- rhombohedral BaHfS3 (space group R-3c): r²SCAN electric field gradient Vzz at Ba 3.49 ×10²¹ V/m², ηQ(Ba) 0.00, abs(CQ) for Ba 19.9 MHz, highest ν_NQR(Ba) 9.95 MHz, electric field gradient Vzz at Hf 2.39 ×10²¹ V/m², ηQ(Hf) 0.00
- triclinic RbBa2MnCl8 (space group P-1): r2SCAN+U+rVV10 electric field gradient Vzz at Rb -3.99 ×10²¹ V/m², ηQ(Rb) 0.85, abs(CQ) for Rb 12.9 MHz, highest ν_NQR(Rb) 7.16 MHz, electric field gradient Vzz at Ba -7.33 ×10²¹ V/m², ηQ(Ba) 0.74
- Na5I4Cl (space group I4/mmm): r2SCAN+rVV10 electric field gradient Vzz at Cl -0.151 ×10²¹ V/m², ηQ(Cl) 0.00, abs(CQ) for Cl 0.299 MHz, highest ν_NQR(Cl) 0.149 MHz
- orthorhombic KCdSb (space group Pnma): r2SCAN+rVV10 electric field gradient Vzz at K 0.98 ×10²¹ V/m², ηQ(K) 0.37, abs(CQ) for K 1.43 MHz, highest ν_NQR(K) 0.732 MHz, electric field gradient Vzz at Cd 1.69 ×10²¹ V/m², ηQ(Cd) 0.64
- LuAg3Cl6 (space group R-3): r2SCAN+rVV10 electric field gradient Vzz at Lu -0.27 ×10²¹ V/m², ηQ(Lu) 0.00, abs(CQ) for Lu 22.8 MHz, highest ν_NQR(Lu) 4.89 MHz, electric field gradient Vzz at Cl 4.46 ×10²¹ V/m², ηQ(Cl) 0.96
- monoclinic Ba2In2Bi2P (space group C2/m): r2SCAN+rVV10 electric field gradient Vzz at P 8.34 ×10²¹ V/m², ηQ(P) 0.05
- C12H30Cl2N2NiO6 (space group P-1): r2SCAN+rVV10 electric field gradient Vzz at N -8.45 ×10²¹ V/m², ηQ(N) 0.02, abs(CQ) for N 4.18 MHz, highest ν_NQR(N) 3.15 MHz, electric field gradient Vzz at Ni -5.49 ×10²¹ V/m², ηQ(Ni) 0.44
- Ca4MgPd5 (space group P4/mmm): r²SCAN electric field gradient Vzz at Mg 0.27 ×10²¹ V/m², ηQ(Mg) 0.00, abs(CQ) for Mg 1.29 MHz, highest ν_NQR(Mg) 0.387 MHz
- tetragonal MoCu4 (space group I4/mmm): r²SCAN electric field gradient Vzz at Mo -2.01 ×10²¹ V/m², ηQ(Mo) 0.00, abs(CQ) for Mo 1.07 MHz, highest ν_NQR(Mo) 0.321 MHz
- ZnFeP2O7 (space group P21/c): r2SCAN+U electric field gradient Vzz at Zn 7.31 ×10²¹ V/m², ηQ(Zn) 0.07, abs(CQ) for Zn 21.6 MHz, highest ν_NQR(Zn) 6.46 MHz, electric field gradient Vzz at Fe 17.5 ×10²¹ V/m², ηQ(Fe) 0.44
- La2AlSi2 (space group Pbam): r²SCAN electric field gradient Vzz at Al -1.65 ×10²¹ V/m², ηQ(Al) 0.69, abs(CQ) for Al 5.84 MHz, highest ν_NQR(Al) 1.63 MHz
- tetragonal Ti5AuGa2 (space group I4/mcm): r²SCAN electric field gradient Vzz at Ga -4.87 ×10²¹ V/m², ηQ(Ga) 0.24, abs(CQ) for Ga 20.1 MHz, highest ν_NQR(Ga) 10.2 MHz
- NaPuI4 (space group C2/m): r2SCAN+rVV10 electric field gradient Vzz at Na 0.32 ×10²¹ V/m², ηQ(Na) 0.09, abs(CQ) for Na 0.799 MHz, highest ν_NQR(Na) 0.400 MHz
- monoclinic Na2PdBr6 (space group P21/c): r2SCAN+rVV10 electric field gradient Vzz at Na 0.30 ×10²¹ V/m², ηQ(Na) 0.89, abs(CQ) for Na 0.756 MHz, highest ν_NQR(Na) 0.425 MHz
- orthorhombic SrBi2Se4 (space group Cmcm): r2SCAN+rVV10 electric field gradient Vzz at Sr 5.20 ×10²¹ V/m², ηQ(Sr) 0.36, abs(CQ) for Sr 38.4 MHz, highest ν_NQR(Sr) 6.33 MHz, electric field gradient Vzz at Bi -12.7 ×10²¹ V/m², ηQ(Bi) 0.03
- monoclinic SrBi4S7 (space group Cm): r2SCAN+rVV10 electric field gradient Vzz at Sr -4.28 ×10²¹ V/m², ηQ(Sr) 0.38, abs(CQ) for Sr 31.6 MHz, highest ν_NQR(Sr) 5.20 MHz